Simulation summary

Q: What does DFT-r2SCAN give for FeNi3 (space group I4/mmm, No. 139)?
A: The hull distance is 32 meV per atom, the cohesive energy per atom is 4.75 eV per atom, the total DOS at the Fermi energy is 0.98 per eV per atom, the band value of the electronic specific heat coefficient is 9.24 mJ/(mol K²) and the mass per unit volume is 8.88 g/cm³.

Task: estimate the DFT-r2SCAN result for BaAuSeF (space group Cmme, No. 67).
Answer: vib. entropy (50 K) 33.6 J/(mol K), vib. entropy (100 K) 74.4 J/(mol K), vib. entropy (200 K) 132.0 J/(mol K), vib. entropy (298 K) 169.6 J/(mol K), vib. entropy (600 K) 237.6 J/(mol K) and vib. entropy (1000 K) 288.4 J/(mol K)

Q: What does PBEsol+DMFT give for SrCa3Rh4Sn4 (space group I4mm, No. 107)?
A: The Sommerfeld coefficient is 19.36 mJ/(mol K²).

Q: What does DFT-r2SCAN give for wurtz-kesterite Li2ZnSnS4?
A: The isochoric heat capacity CV at T = 50 K is 42.4 J/(mol K), the isochoric heat capacity CV at T = 100 K is 91.2 J/(mol K), the isochoric heat capacity CV at T = 200 K is 152.8 J/(mol K), the isochoric heat capacity CV at T = 298 K is 175.2 J/(mol K), the isochoric heat capacity CV at T = 600 K is 192.8 J/(mol K) and the isochoric heat capacity CV at T = 1000 K is 196.8 J/(mol K).

Task: estimate the r2SCAN+rVV10 result for non-crystalline Sn25.5In9.4O65.1 (remark: a learned potential made the glass).
Answer: phonon entropy Sph (T = 300 K) 2.44 k_B per atom and zero-point energy 66.9 meV per atom

Task: estimate the DFT-r2SCAN result for La6CO5 (space group C2/m).
Answer: hull distance 0.0 meV per atom, cohesive energy per atom 6.42 eV per atom, total DOS at the Fermi energy 0.34 per eV per atom, band value of the electronic specific heat coefficient 9.7 mJ/(mol K²) and mass per unit volume 7.23 g/cm³

Task: estimate the r2SCAN, harmonic, at constant volume result for BaMgPt2O6 (space group P-31m, No. 162).
Answer: CV(298 K) from r2SCAN harmonic phonons 186 J/(mol K)

Task: estimate the DFT-r2SCAN result for La4CoBi (space group C2/c, No. 15).
Answer: hull distance 96 meV per atom, cohesive energy per atom 4.19 eV per atom, total DOS at the Fermi energy 0.72 per eV per atom, band value of the electronic specific heat coefficient 10.20 mJ/(mol K²), mass per unit volume 7.24 g/cm³ and E_form (SOC) -0.391 eV per atom

Q: What does PET-MAD, harmonic, at constant volume, on a structure that the potential relaxed and DFT didn't give for Ni5B3 (space group Cmcm, No. 63)?
A: The harmonic heat capacity at 298 K by a learned potential is 159.2 J/(mol K).

Task: estimate the r2SCAN, harmonic result for Ca7PbPd8Te8O48 (space group P-3) (element: Pb).
Answer: r2SCAN ratio of the top to the bottom of the first phonon gap (1 if gapless) 1.34, DFT-r2SCAN zero point energy 72.5 meV per atom, r2SCAN phonon entropy Sph(298 K) 1274 J/(mol K), Pb phonon band center from r2SCAN 83 cm^-1, r²SCAN average force constant of lead 103 N/m and square root of the one-axis MSD of lead atoms at 0 K calculated with the r²SCAN functional 0.0331 Å

Task: estimate the DFT-r2SCAN result for LaAu4Zn9 (space group I4/mcm).
Answer: hull distance 0.0 meV per atom, cohesive energy per atom 2.59 eV per atom, total DOS at the Fermi energy 0.35 per eV per atom, band value of the electronic specific heat coefficient 11.6 mJ/(mol K²), mass per unit volume 10.74 g/cm³ and E_form (SOC) -0.401 eV per atom

Q: What does DFT-PBEsol give for WIr (space group P4/mmm)?
A: The frequency of the lowest Γ-point optical mode (negative values denote imaginary frequencies) is 125.3 cm^-1, the directionally averaged linear coefficient of thermal expansion (CTE) at 300 K is 5.791 ppm/°C, the basal-plane linear expansion coefficient α⊥ at 300 K is 5.184 ppm/°C, the linear thermal expansion coefficient parallel to the c axis at 300 K is 7.004 ppm/°C, the Grüneisen coefficient at a temperature of 300 K is 2.342 and the CP(T = 300 K) is 49.08 J/(mol K).